Simulation summary

At the GGA-PBEsol level, Mo2AsP [P-6m2] shows an a-axis lattice constant of 3.252 angstrom, a lattice constant c of 6.520 angstrom, a density of 8.279 g/cc and an average nearest-neighbour interatomic distance of 2.463 angstrom.